{"formula": "Al2PSb", "sg": "R-3m, no. 166", "xc": "DFT (PBEsol)", "resistivity at 300 K [μΩ cm]": 18.5}
{"formula": "L12 MgAg3", "case": "-0.8% equibiaxial strain in (001)", "xc": "DFT (PBEsol)", "resistivity at 300 K [μΩ cm]": 3.0}